Calculated properties

We ran HSE06 on a slab cut parallel to the (100) plane of TiNb2Ga2 (~14 Å thick, indexed on the ordered crystal's axes) (remark: doubtful: the cells may be in different spin or electronic states, so their differences needn't come from the stated change) and found that its vacuum work function is 3.88 eV.
We ran r2SCAN on a (110)-oriented surface of MgRu2O6 (space group P42/mnm) (terminated by 2 O over O) and found that its vacuum work function is 6.55 eV.
When a (100)-oriented surface of LaNiAs2 (space group P4/nmm) (film 7.9 angstroms in thickness) is calculated with PBEsol, the vacuum work function is 3.60 eV.
We ran r2SCAN on the (001) surface of MgHf4N5 (space group I4/m) and found that its vacuum work function is 1.84 eV.
We ran r2SCAN+SOC on a (100)-oriented surface of CaCuPtGe2 (space group I-4m2) (film 8.4 angstroms in thickness) and found that its vacuum work function is 4.02 eV.
We ran r2SCAN on a (110)-oriented surface of TiCrIrZn (space group F-43m) (film 6.4 angstroms in thickness) (remark: doubtful) and found that its vacuum work function is 4.48 eV.
When a (10-11)-oriented surface of Ti3Bi2 (space group R-3m) (terminated by Bi over Ti) is calculated with r2SCAN, the vacuum work function is 4.13 eV.
We ran r2SCAN on a (110)-oriented surface of Hf2Pd2InBi (space group I-42d) (terminated by Hf2Pd2InBi over Hf2Pd2InBi) and found that its vacuum work function is 4.15 eV.
We ran HSE06 on a (10-10) film of La6GaSn2 (about 7 Å thick (on the ordered crystal's own axes)) and found that its vacuum work function is 2.79 eV.
When a (111)-oriented surface of Hf2TcZn (space group Fm-3m) is calculated with r2SCAN, the vacuum work function is 3.57 eV.
We ran LDA on the (11-20) surface of Hf2Ni3CuAl2 (space group P3m1) (8.2 Å film) and found that its vacuum work function is 4.24 eV.
When the (010) surface of Ti3CN2 (space group Immm) is calculated with r2SCAN, the vacuum work function is 3.11 eV.
We ran r2SCAN on a (11-20)-oriented surface of Nb2AuAl3 (space group P63/mmc) and found that its vacuum work function is 4.51 eV.
When the (001) surface of Ta3W (space group P4/mmm) (ending in TaW over 2 Ta) is calculated with r2SCAN, the vacuum work function is 3.87 eV.
When the (101) surface of ThRh4B4 (space group P42/nmc) (ending in half a plane of Th2B2 over Rh) is calculated with r2SCAN, the vacuum work function is 3.55 eV.
When a (210)-oriented surface of Nb5MoBiSb (space group Pmm2) is calculated with r2SCAN, the vacuum work function is 4.03 eV.
When a (010)-oriented surface of CoPd2Te2 (space group Ibam) (nonmagnetic calculation) is calculated with r2SCAN+rVV10, the vacuum work function is 4.57 eV.
When a (010)-oriented surface of Hf4O (space group Cmce) is calculated with r2SCAN, the vacuum work function is 3.73 eV.
We ran r2SCAN on a (001)-oriented surface of Cr3GeN (space group P-421m) (terminated by 2 Cr over 2 N) and found that its vacuum work function is 4.25 eV.
We ran r2SCAN on a (110)-oriented surface of cubic perovskite BaNbO3 (space group Pm-3m) (terminated by BaNbO over 2 O) and found that its vacuum work function is 3.49 eV.
When a (103)-oriented surface of CaAu2Cd5 (space group Immm) is calculated with PBEsol, the vacuum work function is 3.94 eV.
When a (11-22)-oriented surface of Zr5Pt3 (space group P63/mcm) is calculated with r2SCAN, the vacuum work function is 3.73 eV.
When a (010)-oriented surface of VCoGe (space group Pnma) (film 3.6 angstroms in thickness) is calculated with r2SCAN+rVV10, the vacuum work function is 4.76 eV.
When a (10-11)-oriented surface of Ru4Ir (space group R-3m) (film 6.9 angstroms in thickness) is calculated with PBEsol, the vacuum work function is 4.79 eV.
We ran r2SCAN on a (112)-oriented surface of Ti3Ru (space group Immm) and found that its vacuum work function is 4.38 eV.
We ran r2SCAN+rVV10 on a (130)-oriented surface of Y2Zn5Si (space group Cmcm) and found that its vacuum work function is 3.78 eV.
When a (10-10)-oriented surface of Mn2Ge (space group P63/mmc) (film 3.6 angstroms in thickness) is calculated with r2SCAN+SOC (remark: doubtful), the vacuum work function is 4.21 eV.
When the (110) surface of Os3PtAl4 (space group P4/mmm) is calculated with r2SCAN, the vacuum work function is 5.00 eV.
We ran r2SCAN on a (110)-oriented surface of Heusler LuNi2Sn (space group Fm-3m) (terminated by LuNi2Sn over LuNi2Sn) and found that its vacuum work function is 3.64 eV.
We ran r2SCAN on the (001) surface of BaP8 (space group P-1) (ending in P over P and BaP) and found that its vacuum work function is 4.61 eV.
When a (100)-oriented surface of Ta5Ni4P4 (space group I4/m) (terminated by half a layer of Ta over P) is calculated with r2SCAN, the vacuum work function is 4.42 eV.
We ran r2SCAN+rVV10 on the (10-1) surface of Ge3SbSe6 (space group P21/m) (ending in Se over Sb, Se and GeSe) and found that its vacuum work function is 4.83 eV.